DFT results

Task: estimate the r²SCAN+D4 result for 3R graphite (C).
Answer: shear modulus 115 GPa and E 278 GPa
As measured, C (diamond, Fd-3m) has a shear modulus of 535.7 GPa (298 K, isotropic average) and a Young's modulus of 1000 GPa (298 K).

Task: estimate the DFT (r2SCAN) result for Co3Nb2Ru [R-3m] ((0001)-plane biaxial strain: -1.5%).
Answer: relative change in the (0001) interplanar spacing 1.424 %

Task: estimate the DFT (r2SCAN) result for Al2CuNiPt2Ti2 [P-4m2].
Answer: n(Ti 3d) per atom summed over filled states 2.9, occupied Ti 3d band centre relative to EF -2.62 eV, n(Ni 3d) per atom summed over filled states 8.9, occupied Ni 3d band centre relative to EF -2.03 eV, n(Pt 5d) per atom summed over filled states 8.9 and occupied Pt 5d band centre relative to EF -4.60 eV

Task: estimate the r²SCAN+U result for K2SrPuF8 [I-4m2].
Answer: ΔE_hull 5 meV per atom and volumetric mass density 4.75 g/cc

Task: estimate the r²SCAN with spin–orbit coupling result for conduction electrons in Ga2S3SeZn [P1].
Answer: peak thermoelectric power factor per relaxation time at room temperature for a thermopower magnitude of 100 μV/K or more 1.9 ×10¹⁰ W/(m K² s), peak thermoelectric power factor per relaxation time at 600 K for a thermopower magnitude of 100 μV/K or more 5.3 ×10¹⁰ W/(m K² s) and peak thermoelectric power factor per relaxation time at 900 K for a thermopower magnitude of 100 μV/K or more 21 ×10¹⁰ W/(m K² s)

Q: What does DFT (r2SCAN) give for the (30-31) surface plane of SiTi3 [P6_3/mmc]?
A: The surface formation energy is 2.1 J/m².

Task: estimate the r²SCAN+rVV10 result for ordered YSe0.75S0.25 [Pm-3m].
Answer: net magnetization 0.0 μ_B/atom

Q: What does r²SCAN+rVV10 give for Br6Cs2S [Fm-3m]?
A: The energy offset between the first and second valence bands is 0.00 eV.

Task: estimate the r²SCAN+U shifted to the HSE06 gap result for Ce4FeO10 [P2/c].
Answer: principal refractive index at 589 nm (23° from a) 2.56, refractive index n along [010] at λ = 589 nm 2.76 and refractive index at 589 nm at 16° to the c axis 2.86

Q: What does DFT (r2SCAN) give for a neutral O vacancy in BaAl(BO3)F2 [P-62c] (O-rich)?
A: The E_form is 6.5 eV.

Q: What does DFT (r2SCAN) give for In3O2Ti9 [C2]?
A: The d ln μ/d ln V of the magnetic moment μ is 5.06 and the incompressibility K is 128 GPa.

Q: What does DFT (r2SCAN) give for the boron-beryllium pair (B_Ga–Be_i) in wurtzite GaN?
A: The (2+/0) defect level above the top of the valence band is 2.28 eV.

Q: What does DFT (r2SCAN) give for Ge2Pb2Si [Cm]?
A: The a-axis lattice constant is 22.67 Å, the b is 4.231 Å, the c-axis length is 6.216 Å, the volumetric mass density is 6.791 g/cc, the average nearest-neighbor distance ⟨dNN⟩ is 2.541 Å and the β angle of the conventional unit cell is 105.4 deg.

Task: estimate the DFT (r2SCAN) result for LiNdSn2 [Cmcm].
Answer: average QTAIM atomic volume of Li 3.3 Å³, average QTAIM atomic volume of Nd 23.9 Å³ and average QTAIM atomic volume of Sn 35.0 Å³

Task: estimate the r²SCAN shifted to the HSE06 gap with spin–orbit coupling result for ordered RbSnSb0.5P0.5 [P3m1].
Answer: static index of refraction (electronic only) 3.15, electronic contribution to the dielectric constant 9.92, refractive index at 589 nm 3.80, long-wavelength Δn 0.371, optical birefringence at 589 nm 1.221 and energy at which direct absorption first reaches 1 per micrometre 0.66 eV

Q: What does DFT (r2SCAN) give for K2NpO6Sn [Fm-3m]?
A: The nearest-neighbour bond length d(Np–O) is 2.06 Å, the nearest-neighbour bond length d(Sn–O) is 2.07 Å and the nearest-neighbour bond length d(K–O) is 2.92 Å.

Q: What does DFT (r2SCAN) give for AlCo6Sc5 [Cmmm]?
A: The antiferromagnetic transition temperature is 510 K, the T_ord (mean field) is 615 K and the Weiss constant θ is 171 K.

Task: estimate the DFT (r2SCAN) result for CaF5Sb [Cc].
Answer: electron DOS mass mde 1.7 m_0, electron effective density of states (Nc) at room temperature 5.8e+19 cm^-3, energy separation to the next conduction band 0.78 eV, valence-band hole effective mass 5.9 m_0, hole DOS mass mdh 16 m_0 and effective density of states at the valence band edge at room temperature 1.6e+21 cm^-3

Task: estimate the DFT (r2SCAN) result for the Te 3d core level of alpha-O2Te [P4_12_12] (reference: NiTe2, in space group 164).
Answer: electron binding energy with the valence band edge Ev taken as zero 574.86 eV, core-level binding energy shift 2.24 eV, initial-state contribution to the binding energy shift 0.32 eV and core-level shift due to final-state effects 1.91 eV

Q: What does DFT (r2SCAN) give for As7B6In [R3]?
A: The volumetric mass density is 5.430 g/cc, the average nearest-neighbor distance ⟨dNN⟩ is 2.109 Å, the a-axis lattice constant is 9.295 Å, the c-axis length is 8.635 Å and the mean In-site bond distance (CN = 4) is 2.496 Å.

Task: estimate the HSE06, of the electrons alone, at long wavelengths result for AsLiO5Ti [Pnma].
Answer: double refraction 0.117 and real part of the refractive index 1.850

Task: estimate the DFT (r2SCAN) result for beta-C2O4Zn.
Answer: calculated smallest direct gap 3.73 eV

Q: What does DFT (r2SCAN) give for CoNi7Si8 [P-1] (300 K)?
A: The frequency at which the normalised accumulated lattice thermal conductivity reaches 50% is 77 cm⁻¹ and the frequency at which the normalised accumulated lattice thermal conductivity reaches 90% is 151 cm⁻¹.

Task: estimate the r²SCAN+rVV10 with HSE06 band edges result for an orthorhombic Ba5Sb4 (001)/hexagonal BaAgP (10-10) junction.
Answer: valence band discontinuity ΔEv (positive if higher in Ba5Sb4) -0.41 eV and conduction band discontinuity ΔEc (positive if higher in Ba5Sb4) -0.43 eV